Computed values

formula	space group	functional	result
ordered Mo0.75W0.25N2	P-6m2	optB86b-vdW	cell volume (12 atoms) 113.9 Å³
Gd2PtIn8	P4/mmm	PBE+U	unit cell volume (11 atoms) 271.8 Å³
Mo4C2H	Fd-3m	r2SCAN meta-GGA	cell volume (Z = 8) 616.0 Å³
ZrCd2	Fd-3m	GGA-PBE	volume of the conventional unit cell 519.5 Å³; number of atoms in the cell 24; volume per atom 21.65 Å³